Simulation summary

Within r²SCAN, a (100)-oriented surface of epsilon-Ag3Sn is found to have a work function of 4.5 eV. The (010) surface of NbV2C (space group Cmcm) (13.2 Å film) was studied in PBEsol, where its work function equals 4.0 eV. Within r²SCAN, a (110)-oriented surface of NbFe4Ru (space group F-43m) (outermost layer half a plane of Fe, subsurface NbFe2Ru) is found to have a work function of 4.1 eV. Within r²SCAN, a (21-31)-oriented surface of BaPd5 (space group P6/mmm) is found to have a work function of 3.9 eV. Within optB88-vdW, a (110)-oriented surface of CaZnSn (space group F-43m) (4.7 Å thick film) is found to have a work function of 3.2 eV. A (010)-oriented surface of BaCu2Ga5 (space group Immm) (10.6 Å thick film) was studied in r2SCAN+SOC, where its work function equals 4.0 eV. Within PBEsol, a (10-11)-oriented surface of Zr5Ge3O (space group P63/mcm) is found to have a work function of 3.5 eV. Within r²SCAN, a (111)-oriented surface of Ba2TiTaO6 (space group Fm-3m) is found to have a work function of 2.1 eV. The (102) surface of LaMg4Ni (space group Pmma) (no spin) was studied in r²SCAN, where its work function equals 3.1 eV. Within r²SCAN, a (101)-oriented surface of Mg3Ge2 (space group P43212) (9.9 Å thick film) is found to have a work function of 3.9 eV. A (001)-oriented surface of ErIrGe2 (space group Immm) (outermost layer 2 Ge, subsurface 2 Ir) was studied in r²SCAN, where its work function equals 4.7 eV. A (311)-oriented surface of fluorite-type nickel disilicide (spin-restricted) was studied in r²SCAN, where its work function equals 5.0 eV. In the lab, NiSi2 (Fm-3m) shows a work function of 5.03 eV. A thin (100)-oriented layer of AuCu2Zn (approximately 8 Å thick, with Ag on the outermost Au sites) was studied in SG4, where its work function equals 4.3 eV. Within r²SCAN, the (100) surface of PbP7 (space group P21/c) (ending in P over P and Pb) is found to have a work function of 4.7 eV. A (110)-oriented surface of CaAg2Si2 (space group I4/mmm) was studied in r²SCAN, where its work function equals 3.9 eV. Within r²SCAN, a (10-11)-oriented surface of Au2InGa2 (space group P63/mmc) (outermost layer Ga, subsurface Ga) is found to have a work function of 4.2 eV. Within r²SCAN, a (001)-oriented surface of Tb2Ir2Cu (space group Immm) is found to have a work function of 2.4 eV. Within r²SCAN, a (101)-oriented surface of Sr4SnP (space group P4/mmm) (4.4 Å thick film) is found to have a work function of 2.2 eV. A (11-20)-oriented surface of ZrTa2WC4 (space group R3m) (7.9 Å thick film) was studied in r2SCAN+D3(BJ)-ATM, where its work function equals 3.8 eV. Within r²SCAN, a (001)-oriented surface of Ag6GeO4(SO4) (space group I41/amd) (outermost layer 4 Ag, subsurface 2 O) is found to have a work function of 4.3 eV. Within r²SCAN, a (110)-oriented surface of Cu8Ag (space group I4/mmm) is found to have a work function of 4.5 eV. A (001)-oriented surface of ZrRhCu (space group Cmcm) was studied in r²SCAN, where its work function equals 4.2 eV. Within HSEsol+SOC, a (110)-oriented surface of TiV2Mo (space group F-43m) (8.6 Å thick film) is found to have a work function of 4.8 eV. The (10-10) surface of Ti2GaN (space group P63/mmc) (5.2 Å film) was studied in r²SCAN, where its work function equals 4.3 eV. Within r²SCAN, a (010)-oriented surface of SrNiIn4 (space group Cmcm) (outermost layer half a plane of In, subsurface In) is found to have a work function of 4.0 eV. Within PBEsol, the (001) surface of La2HfZrPt2 (space group Ibam) (9.3 Å film) is found to have a work function of 3.1 eV. Within r²SCAN, a (11-23)-oriented surface of Sc3Rh4Zn (space group R-3m) is found to have a work function of 3.8 eV. Within r²SCAN, a (110)-oriented surface of Nb4MoSb4 (space group I4/m) is found to have a work function of 4.1 eV. Within r²SCAN, a (114)-oriented surface of YZrRu2 (space group P4/mmm) is found to have a work function of 3.4 eV. Within r²SCAN, the (010) surface of Ba3SrIr2O9 (space group C2/c) (ending in Ba (out of BaO) over O (out of BaO) and 4 O) is found to have a work function of 3.5 eV. A (110)-oriented surface of RhCu5 (space group P4/mmm) (5.5 Å thick film) was studied in HSE06, where its work function equals 4.5 eV. Within r2SCAN+D4, a (0001)-oriented surface of TaSi2P4 (space group P-3m1) is found to have a work function of 5.0 eV.